With r²SCAN, we obtain for Rb$_{2}$LiCoH$_{6}$ (P-3m1) (300 K) a median speed (heat carriers along the best direction) of 3.7 km/s and a median lifetime (heat carriers along the best direction) of 3.5 ps.
Calculations on alpha-PtO2 (P-3m1) (at 600 K) with r2SCAN+rVV10 yield a median speed (heat carriers along the worst direction) of 0.87 km/s and a median lifetime (heat carriers along the worst direction) of 27 ps.
Calculations on Mn$_{4}$P$_{6}$ON$_{12}$ (I-43m) (300 K) with r²SCAN yield a median speed (heat carriers) of 4.1 km/s.
With r2SCAN+rVV10, we obtain for Cu$_{2}$WTe$_{4}$ (P-42m) (600 K) a median speed (heat carriers along the worst direction) of 0.93 km/s and a median lifetime (heat carriers along the worst direction) of 24 ps.